DFT results

| Crystal | Theory | Remark | Result |
|---|---|---|---|
| hexagonal C(0001) deposited on CsAu(110) | r²SCAN+rVV10 | this method failed a lab check: work of separation | work of separation 0.319 J/m² |
| bilayer CrCu2S4 | r²SCAN+rVV10 | this method failed a lab check: work of separation | work of separation 0.327 J/m² |
| CaZn2As2(10-11) deposited on MnF2(100) | r²SCAN+rVV10 | - | work of separation 0.52 J/m²; shortest distance across 2.12 Å; interface dipole -0.80 eV |
| Fm-3m ScS(100) on P63/mmc Cr2AlC(0001) | r²SCAN+rVV10 | - | work of separation 2.59 J/m²; shortest distance across 2.31 Å; contact potential -1.91 eV |
| Fm-3m Xe(100) on Fd-3m Lu2Ti2O7(100) | r²SCAN+rVV10 | - | work of separation 0.211 J/m²; shortest distance across 3.31 Å; interface dipole -0.492 eV |
| Fm-3m Ir(110) on Fm-3m Co2MnGa(110) | r²SCAN+rVV10 | - | work of separation 5.33 J/m²; shortest distance across 2.52 Å; contact potential 0.0993 eV |
| NbC(100) deposited on Cu3Au(110) | r²SCAN+rVV10 | - | work of separation 2.28 J/m²; shortest distance across 1.89 Å; contact potential -0.775 eV |
| Fm-3m LaBi(100) on P-6m2 WN(10-10) | r²SCAN+rVV10 | - | work of separation 1.15 J/m²; shortest distance across 2.63 Å; contact potential -1.32 eV |
| Cr(110) on Ca-terminated CaTiO3(010) (orthorhombic perovskite structure) | r²SCAN+rVV10 | this method failed a lab check: a work of adhesion's change between two substrates | work of separation 1.34 J/m²; work of adhesion (at most twice the metal's surface energy) 1.34 J/m²; contact angle 125 degrees |
| MgF2(110) deposited on Ca3PN(110) | r²SCAN+rVV10 | - | work of separation 0.77 J/m²; shortest distance across 2.32 Å; interface dipole 1.67 eV |
| rhombohedral GeTe(11-20) deposited on PbSe(100), coincidence cell 3 | r²SCAN+rVV10 | - | work of separation 0.460 J/m²; shortest distance across 2.58 Å; interface dipole 0.474 eV |
| GdTaO4(001) deposited on InGaN2(010) [wurtzite (10-10)] | r²SCAN+rVV10 | - | work of separation 1.52 J/m²; shortest distance across 2.13 Å; interface dipole 0.115 eV |
| ZnO(11-20) deposited on ScAl3N4(010) [wurtzite (11-20)] | r²SCAN+rVV10 | - | work of separation 3.83 J/m²; shortest distance across 1.84 Å; interface dipole 0.804 eV |
| Fm-3m Au(111) on P21/m HfTe3(101), fit 3 | r²SCAN+rVV10 | - | work of separation 0.981 J/m²; shortest distance across 2.67 Å; contact potential 0.485 eV |
| CuAu3(110) deposited on InP(110) | r²SCAN+rVV10 | this method failed a lab check: work of separation | work of separation 1.70 J/m² |
| YB4(100) deposited on rhombohedral MoS2(0001) | r²SCAN+rVV10 | this method failed a lab check: work of separation | work of separation 0.893 J/m² |
| Ag2GeS3(010) deposited on WSe2(0001) | r²SCAN+rVV10 | - | work of separation 0.304 J/m²; shortest distance across 3.25 Å; interface dipole 0.141 eV |
| Zr(0001) deposited on Lu2O3(110) | r²SCAN+rVV10 | this method failed a lab check: work of separation | work of separation 1.78 J/m² |
| TiN(100) deposited on RbHoS2(10-14) | r²SCAN+rVV10 | this method failed a lab check: work of separation | work of separation 0.730 J/m² |
| Pnma LaScO3(100) on P4mm BaTiO3(110) | r²SCAN+rVV10 | - | work of separation 2.82 J/m²; shortest distance across 1.96 Å; interface dipole -0.14 eV |
| PtSi(100) deposited on Te4O9(0001) | r²SCAN+rVV10 | this method failed a lab check: work of separation | work of separation 1.19 J/m² |
| TmIn3(111) deposited on InGaN2(010) [wurtzite (10-10)] | r²SCAN+rVV10 | this method failed a lab check: work of separation | work of separation 2.28 J/m² |
| FeNi(101) deposited on rhombohedral Ga2O3(0001) | r²SCAN+rVV10 | this method failed a lab check: work of separation | work of separation 1.99 J/m² |
| Mo(110) on SrO-terminated SrTiO3(001) (cubic perovskite structure) | r²SCAN+rVV10 | this method failed a lab check: a work of adhesion's change between two substrates | work of separation 1.04 J/m²; work of adhesion (at most twice the metal's surface energy) 1.04 J/m²; contact angle 134 degrees |
| Ru(0001) on ZrN(110) (rock salt structure) | r²SCAN+rVV10 | - | work of separation 3.56 J/m²; work of adhesion (at most twice the metal's surface energy) 3.56 J/m²; contact angle 84.3 degrees; spacing 2.19 Å |
| NbIr(110) deposited on SmSF(001) | r²SCAN+rVV10 | this method failed a lab check: work of separation | work of separation 2.18 J/m² |
| NdSb(100) deposited on AuSn(10-11) | r²SCAN+rVV10 | - | work of separation 1.27 J/m²; shortest distance across 2.78 Å; contact potential -0.67 eV |
| Pd(100) deposited on ZrGe2(010) | r²SCAN+rVV10 | - | work of separation 4.60 J/m²; shortest distance across 2.49 Å; contact potential 0.909 eV |
| YB6(110) deposited on BAs(110) | r²SCAN+rVV10 | this method failed a lab check: work of separation | work of separation 1.87 J/m² |
| ZrSi2(001) deposited on Cu2CdGeTe4(110) | r²SCAN+rVV10 | this method failed a lab check: work of separation | work of separation 1.19 J/m² |
| bilayer MnGeTe3 | r²SCAN+rVV10 | this method failed a lab check: work of separation | work of separation 0.329 J/m² |
| P21/m Pt6Si5(001) on Imma Zn2SnO4(101) [spinel (111)] | r²SCAN+rVV10 | this method failed a lab check: work of separation | work of separation 1.97 J/m² |